formula; space group; method; result
Y2Ni3CuGe4; P-4m2; r2SCAN meta-GGA; "volume of the unit cell 159.5 Å³; number of atoms in the cell 10; volume per atom 15.95 Å³"
Zr2TiAuN; P4/mmm; MACE-MPA-0 (machine-learned potential); "volume of the unit cell (Z = 1) 82.80 Å³; volume per atom 16.56 Å³"
CoPd; R-3m; PET-OMat-S (machine-learned potential); "volume of the unit cell (hexagonal axes, Z = 3) 80.18 Å³; volume per atom 13.36 Å³"
RbInAsH; P6_3mc; GGA-PBEsol; "volume of the unit cell (8 atoms) 205.1 Å³; volume per atom 25.64 Å³"
Y2Ni5Cu5; Pmmm; r2SCAN meta-GGA; "volume of the unit cell 165.4 Å³; number of atoms in the cell 12"
CePt; Cmcm; r2SCAN0; "volume of the unit cell (8 atoms) 197.1 Å³; volume per atom 24.64 Å³"
In2O; Pn-3m; r2SCAN meta-GGA; "volume of the unit cell 126.5 Å³; number of atoms in the cell 6"
WMn2B2; Amm2; r2SCAN meta-GGA; "volume of the unit cell 101.5 Å³; number of atoms in the cell 10"